Computed values

Crystal  Method  Remark  Result
P4/nmm LaOCl(001)/P-3m1 Ge2As2Te5(0001) heterojunction  r2SCAN+rVV10 with HSE06 band edges  -  ΔE_v (LaOCl relative to Ge2As2Te5) -3.21 eV; ΔE_c (LaOCl relative to Ge2As2Te5) 1.94 eV
R-3m RbLaO2(10-14) on P-4m2 AlInAs2(112) [zincblende (110)]  r2SCAN+rVV10 with HSE06 band edges  -  ΔE_v (RbLaO2 relative to AlInAs2) -1.30 eV; ΔE_c (RbLaO2 relative to AlInAs2) 2.04 eV
Pm-3m RbCaF3(100) on Fm-3m LiCl(100)  r2SCAN+rVV10 with HSE06 band edges  -  ΔE_v (RbCaF3 relative to LiCl) -2.83 eV; ΔE_c (RbCaF3 relative to LiCl) -2.00 eV
Cmce LaOS(201) on F-43m InP(100)  r2SCAN+rVV10 with HSE06 band edges  -  ΔE_v (LaOS relative to InP) -0.348 eV; ΔE_c (LaOS relative to InP) 0.783 eV
P-4m2 Ga2AsP(100) [zincblende (110)]/F-43m GaAs(110) heterojunction  r2SCAN+rVV10  not checked against measurements  ΔE_v (Ga2AsP relative to GaAs) -0.20 eV; ΔE_c (Ga2AsP relative to GaAs) 0.27 eV
Pmn21 Cu2CdSiS4(010)/Pmn21 Cu2MgSiS4(010) heterojunction  r2SCAN+rVV10 with HSE06 band edges  -  ΔE_v (Cu2CdSiS4 relative to Cu2MgSiS4) 0.04 eV; ΔE_c (Cu2CdSiS4 relative to Cu2MgSiS4) -0.71 eV
I-42d AgAlTe2(110) on P-4m2 InGaSb2(112) [zincblende (110)], fit 2  r2SCAN+rVV10 with dielectric-dependent hybrid r2SCAN band edges  not checked against measurements  ΔE_v (AgAlTe2 relative to InGaSb2) -1.02 eV; ΔE_c (AgAlTe2 relative to InGaSb2) 1.21 eV
I-42d AgGaS2(110)/I-42d ZnGeP2(110) heterojunction  HSE06  this method missed its lab check  ΔE_v (AgGaS2 relative to ZnGeP2) -0.74 eV; ΔE_c (AgGaS2 relative to ZnGeP2) -0.33 eV
I-42d ZnSnP2(110)/F-43m CdTe(110) heterojunction  r2SCAN+rVV10 with HSE06 band edges  -  ΔE_v (ZnSnP2 relative to CdTe) 0.41 eV; ΔE_c (ZnSnP2 relative to CdTe) 0.83 eV
I-42m Cu2HgGeS4(001)/Pnnm FeP2(101) heterojunction  r2SCAN+rVV10 with HSE06 band edges  -  ΔE_v (Cu2HgGeS4 relative to FeP2) 0.09 eV; ΔE_c (Cu2HgGeS4 relative to FeP2) -0.44 eV
P3121 BeF2(10-10) on R-3c AlF3(01-12)  r2SCAN+rVV10 with HSE06 band edges  -  ΔE_v (BeF2 relative to AlF3) 0.08 eV; ΔE_c (BeF2 relative to AlF3) 0.40 eV
P-3m1 CaMg2N2(0001) on P42/mnm TiO2(100)  r2SCAN+rVV10 with HSE06 band edges  -  ΔE_v (CaMg2N2 relative to TiO2) 2.61 eV; ΔE_c (CaMg2N2 relative to TiO2) 2.54 eV
I-42d MgGeP2(100)/I-42d MgSiAs2(100) heterojunction, fit 2  r2SCAN+rVV10 with dielectric-dependent hybrid r2SCAN band edges  not checked against measurements  ΔE_v (MgGeP2 relative to MgSiAs2) -0.25 eV; ΔE_c (MgGeP2 relative to MgSiAs2) 0.04 eV
P42/mnm MnF2(100)/I4/mmm K2MgH4(001) heterojunction  r2SCAN+rVV10 with HSE06 band edges  -  ΔE_v (MnF2 relative to K2MgH4) -1.65 eV; ΔE_c (MnF2 relative to K2MgH4) -1.43 eV
P3221 SiO2(10-10)/R-3m Sr3V2O8(0001) heterojunction  r2SCAN+rVV10 with HSE06 band edges  -  ΔE_v (SiO2 relative to Sr3V2O8) -0.62 eV; ΔE_c (SiO2 relative to Sr3V2O8) 2.01 eV
Pnma SnS(100) on R-3m MgAl2Se4(0001)  r2SCAN+rVV10 with HSE06 band edges  -  ΔE_v (SnS relative to MgAl2Se4) 0.77 eV
Pnma Ca3SiO(110) on P-3m1 CaZn2P2(0001)  r2SCAN+rVV10 with HSE06 band edges  -  ΔE_v (Ca3SiO relative to CaZn2P2) 0.99 eV; ΔE_c (Ca3SiO relative to CaZn2P2) 0.05 eV
P63/mmc MoTe2(0001)/Pnma LaYO3(110) heterojunction  r2SCAN+rVV10 with HSE06 band edges  -  ΔE_v (MoTe2 relative to LaYO3) 0.99 eV; ΔE_c (MoTe2 relative to LaYO3) -4.15 eV
F-43m AlP(111)B/R-3m CdCl2(0001) heterojunction, fit 2  r2SCAN+rVV10 with HSE06 band edges  -  ΔE_v (AlP relative to CdCl2) 4.02 eV; ΔE_c (AlP relative to CdCl2) 1.42 eV
Cmc21 Al4CO4(010) on C2/c CaGa4O7(100)  r2SCAN+rVV10 with HSE06 band edges  -  ΔE_v (Al4CO4 relative to CaGa4O7) 0.920 eV; ΔE_c (Al4CO4 relative to CaGa4O7) 1.64 eV
I41/amd Mg2NF(001) on F-43m GaSb(100), fit 2  r2SCAN+rVV10 with HSE06 band edges  -  ΔE_v (Mg2NF relative to GaSb) -2.37 eV; ΔE_c (Mg2NF relative to GaSb) 0.692 eV
P63mc MgTe(11-20)/P4/nmm CaHBr(001) heterojunction  r2SCAN+rVV10 with HSE06 band edges  -  ΔE_v (MgTe relative to CaHBr) 1.28 eV; ΔE_c (MgTe relative to CaHBr) -0.76 eV
P212121 KAs(001)/F-43m GaSb(110) heterojunction  r2SCAN+rVV10 with HSE06 band edges  -  ΔE_v (KAs relative to GaSb) 0.46 eV; ΔE_c (KAs relative to GaSb) 1.19 eV
Fd-3m Ge(110)/P-4m2 AlInAs2(112) [zincblende (110)] heterojunction, fit 2  HSE06  not checked against measurements  ΔE_v (Ge relative to AlInAs2) 0.67 eV; ΔE_c (Ge relative to AlInAs2) -0.03 eV